Computed values

trigonal Rb3CaZn2F9 (No. 164) by r2SCAN with spin–orbit coupling -> r2SCAN band gap with spin-orbit coupling 5.67 eV
Y2PdAuAl4 (Amm2) by r2SCAN -> ΔHf -0.80 eV per atom
Fe13Si3 (Pm-3m), (100) surface by r2SCAN -> E_surf 2.21 J m-2
hexagonal Nb5ZnSn3 (No. 193) by r2SCAN -> n(Sn 5p) per atom summed over filled states 2.8, centre of gravity of the occupied Sn 5p states with respect to the Fermi energy -3.45 eV
NZP-type BaZr4(PO4)6 by HSE06 -> high-frequency dielectric constant ε∞ 2.77, optical refractive index 1.66, optical anisotropy Δn 0.025, R (below Eg) 0.062, clamped-ion polarisability 46.4 Å³ per formula unit
Zn7Se2Te5 (R3m) by Stillinger-Weber (force field) -> bulk modulus B0 66 GPa
1T-ZrSe2 (P-3m1), interstitial Li by r2SCAN+rVV10 with HSE06 band edges -> E(+1/0) - E_VBM 0.96 eV, E_CBM - E(+1/0) 0.01 eV
amorphous Ge28Si8Te64 by r2SCAN with HSE06's shift (remark: a learned potential made the glass) -> real part of the refractive index at 1550 nm 3.980